monoclinic InGaSe2 in Pm
functional: PBE+D3(BJ)
volume of the unit cell (16 atoms): 428.9 Å³
volume per atom: 26.80 Å³

cubic thallium monobromide in Pm-3m
functional: PET-MAD-S 1.6 (machine-learned potential)
cell volume V: 64.42 Å³
number of formula units Z: 1